Calculated properties

YCu₃Ga₂ (No. 194) | r²SCAN | energy above hull 51 meV/atom | cohesive energy 3.95 eV/atom | states at Fermi level 0.39 per eV per atom | unenhanced Sommerfeld coefficient 5.58 mJ/(mol K²) | density 7.24 g/cm³
La3Au2As4 (C2/m) | r2SCAN+rVV10 | energy above hull 74 meV/atom | cohesive energy 4.78 eV/atom | states at Fermi level 0.30 per eV per atom | unenhanced Sommerfeld coefficient 6.30 mJ/(mol K²) | density 8.32 g/cm³ | formation energy with spin-orbit coupling -1.164 eV/atom
LiMoFeAl (No. 216) | r²SCAN | energy above hull 148 meV/atom | cohesive energy 3.91 eV/atom | states at Fermi level 0.04 per eV per atom | unenhanced Sommerfeld coefficient 0.44 mJ/(mol K²) | density 6.29 g/cm³
MnPt₉Ga₂ (No. 123) | r²SCAN | energy above hull 23 meV/atom | cohesive energy 5.47 eV/atom | states at Fermi level 0.79 per eV per atom | unenhanced Sommerfeld coefficient 22.4 mJ/(mol K²) | density 18.05 g/cm³ | formation energy with spin-orbit coupling -0.441 eV/atom
alpha-calcium hydride (CaH2) | r²SCAN | lowest optical phonon at the zone centre (negative if imaginary) 121.4 cm⁻¹ | mean linear thermal expansion coefficient at 300 K 14.72 10⁻⁶/K | mean Grüneisen parameter at 300 K 1.225 | heat capacity at constant pressure at 300 K 38.37 J/(mol K) | entropy at 298.15 K 35.10 J/(mol K) [lab value: heat capacity 41 J/(mol K) (single crystal, 298 K), standard entropy 41.4 J/(mol K) (single crystal, 298 K)]
Ba₂MnSe₃ (No. 62) | r2SCAN+rVV10 | vibrational entropy (50 K) 37.8 J/(mol K) | vibrational entropy (100 K) 103.2 J/(mol K) | vibrational entropy (200 K) 193.2 J/(mol K) | vibrational entropy (298 K) 250.2 J/(mol K) | vibrational entropy (600 K) 353.4 J/(mol K) | vibrational entropy (1000 K) 429.6 J/(mol K)
LiBaPt₂Sn₂ (No. 164) | r²SCAN | energy above hull 7 meV/atom | cohesive energy 4.41 eV/atom | states at Fermi level 0.52 per eV per atom | unenhanced Sommerfeld coefficient 7.38 mJ/(mol K²) | density 8.97 g/cm³ | formation energy with spin-orbit coupling -0.799 eV/atom
Ni₇Cu₂ (No. 162) | PBEsol+DMFT | electronic heat capacity coefficient γ 131.40 mJ/(mol K²)
rammelsbergite (nickel diarsenide) (NiAs2) (No. 58) | PET-OMAD-S (machine-learned potential) | lowest optical phonon at the zone centre (negative if imaginary) 112.2 cm⁻¹ | mean linear thermal expansion coefficient at 300 K 9.221 10⁻⁶/K | mean Grüneisen parameter at 300 K 1.387 | heat capacity at constant pressure at 300 K 70.11 J/(mol K) | entropy at 298.15 K 89.61 J/(mol K)
stillwellite (CeSiBO₅) (No. 144) | r2SCAN+U | isochoric heat capacity (50 K) 16.8 J/(mol K) | isochoric heat capacity (100 K) 47.2 J/(mol K) | isochoric heat capacity (200 K) 92.0 J/(mol K) | isochoric heat capacity (298 K) 123.2 J/(mol K) | isochoric heat capacity (600 K) 169.6 J/(mol K) | isochoric heat capacity (1000 K) 187.2 J/(mol K)
Ti₃Rh (No. 225) | PBEsol+DMFT (remark: not the ground state) | electronic heat capacity coefficient γ 23.156 mJ/(mol K²)
a-Zn₀.₅₈Sn₀.₂₄Mg₀.₁₈Ox | r2SCAN+rVV10 (remark: a learned potential made the glass) | vibrational entropy at 300 K 2.56 k_B per atom | zero-point energy 62.8 meV/atom
SrPd2In (Pmma) | r²SCAN | energy above hull 43 meV/atom | cohesive energy 3.76 eV/atom | states at Fermi level 0.39 per eV per atom | unenhanced Sommerfeld coefficient 3.72 mJ/(mol K²) | density 7.58 g/cm³
Mg₂NiSi (No. 194) | r²SCAN | energy above hull 65 meV/atom | cohesive energy 3.46 eV/atom | states at Fermi level 0.36 per eV per atom | unenhanced Sommerfeld coefficient 3.36 mJ/(mol K²) | density 3.60 g/cm³
Sc2Ga3Al (Fmmm) | r²SCAN | energy above hull 16 meV/atom | cohesive energy 3.95 eV/atom | states at Fermi level 0.36 per eV per atom | unenhanced Sommerfeld coefficient 5.10 mJ/(mol K²) | density 5.13 g/cm³
Sr₂ZnSn₃ (No. 194) | r²SCAN | energy above hull 0.0 meV/atom | cohesive energy 3.09 eV/atom | states at Fermi level 0.07 per eV per atom | unenhanced Sommerfeld coefficient 1.02 mJ/(mol K²) | density 5.42 g/cm³ | formation energy with spin-orbit coupling -0.617 eV/atom
Li₈GdO₆ (No. 148) | r²SCAN | energy above hull 72 meV/atom | cohesive energy 4.38 eV/atom | states at Fermi level 0.50 per eV per atom | unenhanced Sommerfeld coefficient 17.7 mJ/(mol K²) | density 3.57 g/cm³
In₂GaAlAs₄ (No. 115) | PBEsol | lowest optical phonon at the zone centre (negative if imaginary) 50.26 cm⁻¹ | mean linear thermal expansion coefficient at 300 K 5.273 10⁻⁶/K | mean Grüneisen parameter at 300 K 0.650 | heat capacity at constant pressure at 300 K 186.80 J/(mol K) | entropy at 298.15 K 278.32 J/(mol K)
Hf2MnPd9 (P4/mmm) | r²SCAN | energy above hull 0.0 meV/atom | cohesive energy 5.13 eV/atom | states at Fermi level 0.30 per eV per atom | unenhanced Sommerfeld coefficient 8.4 mJ/(mol K²) | density 12.22 g/cm³ | formation energy with spin-orbit coupling -0.725 eV/atom
germanium phosphide (GeP) (No. 166) | r2SCAN+rVV10 | vibrational entropy (50 K) 6.2 J/(mol K) | vibrational entropy (100 K) 17.4 J/(mol K) | vibrational entropy (200 K) 38.6 J/(mol K) | vibrational entropy (298 K) 55.0 J/(mol K) | vibrational entropy (600 K) 87.4 J/(mol K) | vibrational entropy (1000 K) 112.4 J/(mol K) [lab value: GeP (C2/m): standard entropy 63 J/(mol K) (298.15 K)]
ScIr₂In (No. 123) | r²SCAN | energy above hull 0.0 meV/atom | cohesive energy 5.90 eV/atom | states at Fermi level 0.19 per eV per atom | unenhanced Sommerfeld coefficient 1.84 mJ/(mol K²) | density 13.69 g/cm³ | formation energy with spin-orbit coupling -0.707 eV/atom
In₆SnBi₂ (No. 38) | r2SCAN+rVV10 | energy above hull 65 meV/atom | cohesive energy 2.67 eV/atom | states at Fermi level 0.41 per eV per atom | unenhanced Sommerfeld coefficient 8.64 mJ/(mol K²) | density 7.81 g/cm³ | formation energy with spin-orbit coupling 0.050 eV/atom
Ni₄Zn₃Sn (No. 139) | r²SCAN | energy above hull 53 meV/atom | cohesive energy 3.48 eV/atom | states at Fermi level 0.58 per eV per atom | unenhanced Sommerfeld coefficient 11.04 mJ/(mol K²) | density 9.12 g/cm³ | formation energy with spin-orbit coupling -0.190 eV/atom
diboron trisulfide (B₂S₃) (No. 1) | r2SCAN, harmonic | ratio of the lowest phonon gap's upper edge to its lower (1 if there is no gap) by r2SCAN 1.03 | zero-point energy by r2SCAN 79.2 meV per atom | vibrational entropy at 298 K by r2SCAN 119.0 J/(mol K) [lab value: B2S3 (phase not stated): standard entropy 100 J/(mol K) (298 K)]